Computed values

| Compound | Symmetry | Functional | Result |
|---|---|---|---|
| Na3Mn2USe6 | C2/m | DFT (r2SCAN) | effective density of valence states at 300 K 4.1e+19 per cm³; distance to the next valence band of its spin 0.13 eV; distance to the valence top of the other spin 1.04 eV |
| orthorhombic Rb4NiSbCl12 | Cmmm | r²SCAN+U+rVV10 | effective density of valence states at 300 K 2.4e+20 per cm³; distance to the next valence band of its spin 0.16 eV; distance to the valence top of the other spin 0.27 eV |
| trigonal Ti3SeBr7 | P3 | r²SCAN+U+rVV10 | effective density of valence states at 300 K 4.2e+20 per cm³; distance to the next valence band of its spin 0.00 eV; distance to the valence top of the other spin 0.96 eV |
| orthorhombic Yb(OH)2Cl | Pnma | r²SCAN+rVV10 | effective density of valence states at 300 K 1.2e+20 per cm³; distance to the next valence band of its spin 0.02 eV |
| rhombohedral Ca2UMoO6 | R3 | r²SCAN+U | effective density of valence states at 300 K 5.3e+20 per cm³; distance to the next valence band of its spin 0.03 eV; distance to the valence top of the other spin 1.85 eV |
| cubic Cs2LiCmI6 | Fm-3m | r²SCAN+rVV10 | effective density of valence states at 300 K 2.6e+20 per cm³; distance to the next valence band of its spin 0.00 eV; distance to the valence top of the other spin 0.00 eV |
| trigonal Ba4Cr2TaS9 | P321 | DFT (r2SCAN) | effective density of valence states at 300 K 1.7e+20 per cm³; distance to the next valence band of its spin 0.00 eV; distance to the valence top of the other spin 1.36 eV |
| trigonal RbNaUBr6 | P-31c | r²SCAN+U | effective density of valence states at 300 K 1.2e+21 per cm³; distance to the next valence band of its spin 0.00 eV; distance to the valence top of the other spin 0.87 eV |